Computed values

Ca2Ni2O5 (P4/mmm), +1.2% biaxial strain in the (110) plane by PET-OMAD-S (machine-learned potential) -> total energy per atom referenced to zero strain 2.620 meV atom⁻¹, mean in-plane stress (negative in compression) 3.134 GPa
In₃Al₂AsSb₄ (R3m), -1.5% isotropic strain within the (0001) plane by BEEF-vdW -> total energy per atom referenced to zero strain 4.320 meV atom⁻¹, mean in-plane stress (negative in compression) -1.423 GPa
palmierite-type Sr₃V₂O₈, uniaxial strain ∥ [11̄00]: +1.5% by PBEsol -> total energy per atom referenced to zero strain 0.803 meV atom⁻¹, uniaxial tensile stress (negative in compression) 1.318 GPa
ZrSnPtS₆ (P3m1), +2.25% [11̄00]/[0001] shear strain by rev-vdW-DF2 -> total energy per atom referenced to zero strain 0.427 meV atom⁻¹, shear component of the stress tensor 0.273 GPa
tetragonal Cu₂CdGeSe₄, -3% isotropic strain within the (100) plane by PBEsol -> total energy per atom referenced to zero strain 8.820 meV atom⁻¹, mean in-plane stress (negative in compression) -2.060 GPa
MoP₂ (Cmc2₁), uniaxial strain ∥ [100]: -1.5% by PET-OMat-S (machine-learned potential) -> total energy per atom referenced to zero strain 2.188 meV atom⁻¹, uniaxial tensile stress (negative in compression) -3.246 GPa
Cu₂ZnSiS₂Te₂ (C2), +0.75% isotropic strain within the (001) plane by vdW-DF-cx -> total energy per atom referenced to zero strain 0.801 meV atom⁻¹, mean in-plane stress (negative in compression) 0.717 GPa
Mg₂STe (P3m1), uniaxially strained by -3% along [0001], zero transverse strain by r2SCAN -> total energy per atom referenced to zero strain 5.843 meV atom⁻¹, uniaxial tensile stress (negative in compression) -2.233 GPa
HfTiGe (P4/nmm), +2% isotropic strain within the (110) plane by PET-OMAD-S (machine-learned potential) -> total energy per atom referenced to zero strain 11.85 meV atom⁻¹, mean in-plane stress (negative in compression) 5.316 GPa
VCrPt₄ (Pmmm), uniaxial strain ∥ [010]: +1.5% by SevenNet-l3i5 (machine-learned potential) -> total energy per atom referenced to zero strain 0.619 meV atom⁻¹, uniaxial tensile stress (negative in compression) 0.936 GPa
cubic Na₃Sb (Fm3̄m), uniaxial strain ∥ [001]: +1% by MACE-MPA-0 (machine-learned potential) -> total energy per atom referenced to zero strain 0.036 meV atom⁻¹, uniaxial tensile stress (negative in compression) 0.045 GPa
Hf₃Al₂B₄ (R32), uniaxial strain ∥ [11̄00]: -1.6% by PET-OMAD-S (machine-learned potential) -> total energy per atom referenced to zero strain 2.676 meV atom⁻¹, uniaxial tensile stress (negative in compression) -4.438 GPa